Simulation summary

Within SevenNet-l3i5 (machine-learned potential), Y2ScAlO6 [P4/mmm] is found to have a cell volume (Z = 1) of 116.6 Å³.